DFT results

r²SCAN run on HfTiRu2 (Fm-3m) finished: partial DOS of Hf 5d states at E_F per eV and Hf atom = 0.11, partial DOS of Ti 3d states at E_F per eV and Ti atom = 0.17, partial DOS of Ru 4d states at E_F per eV and Ru atom = 0.11
r²SCAN run on CaCu2Zn3 (P6/mmm), Na(Ca), 1/6 substitution finished: DOS within ~0.4 eV of E_F = 0.412 states/eV per atom
r²SCAN run on K2Rh2Zn4As5 (I4/mmm) finished: incompressibility = 44 GPa
HSE run on Sc2FeIn4Sn2 (I4/mmm) finished: theoretical E_gap = 0.00 eV